Calculated properties

Calculations on TlEr2Cu3S5 (Cmcm) with r2SCAN yield an average QTAIM charge of Tl of 0.67 e, an average QTAIM charge of Er of 1.91 e, an average QTAIM charge of Cu of 0.47 e and an average QTAIM charge of S of -1.18 e.